Simulation summary

formula & symmetry & case & functional & remark & result & expt. \\
\hline
tetragonal VPd5Zn & P4/mmm, No. 123 & - & r²SCAN & - & energy above hull 87 meV/atom; cohesive energy 4.08 eV/atom; states at Fermi level 0.43 per eV per atom; unenhanced Sommerfeld coefficient 7.14 mJ/(mol K²); density 10.07 g/cm³ & - \\
farringtonite-type MgCo2(PO4)2 & - & - & r2SCAN+U & - & vibrational entropy (50 K) 12 J/(mol K); vibrational entropy (100 K) 48 J/(mol K); vibrational entropy (200 K) 135 J/(mol K); vibrational entropy (298 K) 212 J/(mol K); vibrational entropy (600 K) 389 J/(mol K); vibrational entropy (1000 K) 540 J/(mol K) & - \\
tetragonal GeP & I4mm & - & PET-OMAD-S (machine-learned potential) & - & entropy at 298.15 K 58.58 J/(mol K) & GeP (C2/m): standard entropy 61.1 J/(mol K) (298 K) \\
orthorhombic ZrVCo & Amm2, No. 38 & - & r²SCAN & - & energy above hull 69 meV/atom; cohesive energy 5.17 eV/atom; states at Fermi level 0.83 per eV per atom; unenhanced Sommerfeld coefficient 5.85 mJ/(mol K²); density 7.36 g/cm³ & - \\
cubic PdSn2 & F-43m, No. 216 & - & r2SCAN, harmonic & - & ratio of the lowest phonon gap's upper edge to its lower (1 if there is no gap) by r2SCAN 1; zero-point energy by r2SCAN 18.5 meV per atom; vibrational entropy at 298 K by r2SCAN 138.0 J/(mol K) & - \\
YbCd2 & P63/mmc & - & r²SCAN & - & vibrational entropy (50 K) 30.9 J/(mol K); vibrational entropy (100 K) 70.8 J/(mol K); vibrational entropy (200 K) 119.4 J/(mol K); vibrational entropy (298 K) 148.5 J/(mol K); vibrational entropy (600 K) 200.4 J/(mol K); vibrational entropy (1000 K) 238.5 J/(mol K) & - \\
tetragonal MoAlC & P4/nmm, No. 129 & - & PBEsol+DMFT & - & electronic heat capacity coefficient γ 3.756 mJ/(mol K²) & - \\
hexagonal CoZn2Al6 & P-62m, No. 189 & - & PBEsol+DMFT & - & electronic heat capacity coefficient γ 9.216 mJ/(mol K²) & - \\
stoichiometric PdGa & - & - & r²SCAN & - & volume change on forming from the elements -13.5 %; heat of formation -128.0 kJ/mol; energy above competing phases -20 kJ/mol & - \\
monoclinic Mg6InGa3 & P21/m, No. 11 & - & r²SCAN & - & energy above hull 47 meV/atom; cohesive energy 2.23 eV/atom; states at Fermi level 0.36 per eV per atom; unenhanced Sommerfeld coefficient 8.4 mJ/(mol K²); density 3.89 g/cm³ & - \\
chalcopyrite CdSiSb2 & - & - & r2SCAN+rVV10 & - & vibrational entropy (50 K) 28.4 J/(mol K); vibrational entropy (100 K) 64.8 J/(mol K); vibrational entropy (200 K) 118.4 J/(mol K); vibrational entropy (298 K) 154.4 J/(mol K); vibrational entropy (600 K) 221.6 J/(mol K); vibrational entropy (1000 K) 272.0 J/(mol K) & - \\
tetragonal Ba8P5Se & I-4, No. 82 & - & r2SCAN+rVV10 & - & energy above hull 11 meV/atom; cohesive energy 4.15 eV/atom; states at Fermi level 0.78 per eV per atom; unenhanced Sommerfeld coefficient 25.9 mJ/(mol K²); density 4.78 g/cm³ & - \\
monoclinic Rb6Br5 & C2/m, No. 12 & - & r2SCAN+rVV10 & - & energy above hull 33 meV/atom; cohesive energy 2.90 eV/atom; states at Fermi level 0.04 per eV per atom; unenhanced Sommerfeld coefficient 1.0 mJ/(mol K²); density 3.12 g/cm³ & - \\
orthorhombic YNiGa4 & Cmcm, No. 63 & - & r²SCAN & - & isochoric heat capacity (50 K) 49.2 J/(mol K); isochoric heat capacity (100 K) 102.0 J/(mol K); isochoric heat capacity (200 K) 134.4 J/(mol K); isochoric heat capacity (298 K) 142.2 J/(mol K); isochoric heat capacity (600 K) 147.6 J/(mol K); isochoric heat capacity (1000 K) 148.8 J/(mol K) & - \\
lacunar spinel Nb4GaS8 & - & 8 GPa & PBEsol+DMFT & - & electronic heat capacity coefficient γ 14.05 mJ/(mol K²) & - \\
Y3Cu2 & Cmmm & - & r²SCAN & - & energy above hull 36 meV/atom; cohesive energy 4.19 eV/atom; states at Fermi level 0.82 per eV per atom; unenhanced Sommerfeld coefficient 9.65 mJ/(mol K²); density 5.41 g/cm³ & - \\
cubic ZrTi3N4 & Pm-3m, No. 221 & - & r²SCAN & - & vibrational entropy (50 K) 3.2 J/(mol K); vibrational entropy (100 K) 24.8 J/(mol K); vibrational entropy (200 K) 83.2 J/(mol K); vibrational entropy (298 K) 138.4 J/(mol K); vibrational entropy (600 K) 258.4 J/(mol K); vibrational entropy (1000 K) 355.2 J/(mol K) & - \\
tetragonal LaCoRhAs2 & P4/nmm, No. 129 & - & r²SCAN & - & energy above hull 30 meV/atom; cohesive energy 4.90 eV/atom; states at Fermi level 0.47 per eV per atom; unenhanced Sommerfeld coefficient 5.55 mJ/(mol K²); density 8.64 g/cm³ & - \\
rhombohedral NiCO3 (nickel carbonate) & R-3c, No. 167 & - & r2SCAN+U & - & isochoric heat capacity (50 K) 6.0 J/(mol K); isochoric heat capacity (100 K) 27.0 J/(mol K); isochoric heat capacity (200 K) 58.0 J/(mol K); isochoric heat capacity (298 K) 75.0 J/(mol K); isochoric heat capacity (600 K) 102.0 J/(mol K); isochoric heat capacity (1000 K) 114.5 J/(mol K) & heat capacity 21.454 cal/(mol K) (298 K) \\
tetragonal Zr4NiRu & I422, No. 97 & - & r²SCAN & - & energy above hull 53 meV/atom; cohesive energy 5.96 eV/atom; states at Fermi level 1.29 per eV per atom; unenhanced Sommerfeld coefficient 18.30 mJ/(mol K²); density 7.52 g/cm³ & - \\
orthorhombic Sc3PSe2 & Immm, No. 71 & - & r²SCAN & - & energy above hull 10 meV/atom; cohesive energy 5.27 eV/atom; states at Fermi level 0.43 per eV per atom; unenhanced Sommerfeld coefficient 6.12 mJ/(mol K²); density 4.51 g/cm³ & - \\
tetragonal Nb2VC3 & P4/mmm, No. 123 & - & PBEsol+DMFT & - & electronic heat capacity coefficient γ 8.208 mJ/(mol K²) & - \\
tetragonal Bi2FeO6 & P42/mnm, No. 136 & - & r²SCAN & - & energy above hull 78 meV/atom; cohesive energy 4.05 eV/atom; states at Fermi level 0.23 per eV per atom; unenhanced Sommerfeld coefficient 4.95 mJ/(mol K²); density 8.06 g/cm³; formation energy with spin-orbit coupling -1.022 eV/atom & - \\
monoclinic Cs2SiSe4 & C2/m, No. 12 & - & r2SCAN+rVV10 & - & vibrational entropy (50 K) 70.0 J/(mol K); vibrational entropy (100 K) 146.3 J/(mol K); vibrational entropy (200 K) 244.3 J/(mol K); vibrational entropy (298 K) 308.0 J/(mol K); vibrational entropy (600 K) 425.6 J/(mol K); vibrational entropy (1000 K) 513.8 J/(mol K) & - \\
monoclinic Zr2VCN2 & Cm, No. 8 & - & PBEsol+DMFT & - & electronic heat capacity coefficient γ 14.226 mJ/(mol K²) & - \\
monoclinic LiReBr6 & C2/m, No. 12 & - & r2SCAN+rVV10 & - & energy above hull 39 meV/atom; cohesive energy 2.98 eV/atom; states at Fermi level 0.45 per eV per atom; unenhanced Sommerfeld coefficient 8.40 mJ/(mol K²); density 5.15 g/cm³; formation energy with spin-orbit coupling -0.667 eV/atom & - \\
tetragonal InGa7 & I4/mmm, No. 139 & - & r²SCAN & - & energy above hull 141 meV/atom; cohesive energy 2.64 eV/atom; states at Fermi level 0.34 per eV per atom; unenhanced Sommerfeld coefficient 6.48 mJ/(mol K²); density 6.59 g/cm³ & - \\
AuGeNbO5 & P3 & - & PET-MAD, harmonic, on a structure that the potential relaxed and DFT didn't & - & ratio of the lowest phonon gap's upper edge to its lower (1 if there is no gap) by a learned potential 1.01; zero-point energy by a learned potential 66.5 meV per atom; vibrational entropy at 298 K by a learned potential 160.0 J/(mol K) & - \\
cubic HfOS (hafnium oxysulfide) & P213, No. 198 & - & r²SCAN & - & isochoric heat capacity (50 K) 10.8 J/(mol K); isochoric heat capacity (100 K) 28.8 J/(mol K); isochoric heat capacity (200 K) 51.6 J/(mol K); isochoric heat capacity (298 K) 61.8 J/(mol K); isochoric heat capacity (600 K) 71.1 J/(mol K); isochoric heat capacity (1000 K) 73.5 J/(mol K) & - \\
rhombohedral NbB6 & R-3m, No. 166 & - & r2SCAN, harmonic, at constant volume & - & harmonic heat capacity at 298 K by r2SCAN 95.2 J/(mol K) & - \\
Cs2RbV3F12 & P-1 & - & r2SCAN+U & - & isochoric heat capacity (50 K) 117 J/(mol K); isochoric heat capacity (100 K) 218 J/(mol K); isochoric heat capacity (200 K) 333 J/(mol K); isochoric heat capacity (298 K) 383 J/(mol K); isochoric heat capacity (600 K) 430 J/(mol K); isochoric heat capacity (1000 K) 441 J/(mol K) & - \\
co-substituted NiAl (Fe on 4/10 Ni sites, Ga on 5/10 Al sites) & - & - & r²SCAN & it fails the test of stability & volume change on forming from the elements -14.55 %; heat of formation -0.3461 eV/atom; energy above competing phases 0.0955 eV/atom & - \\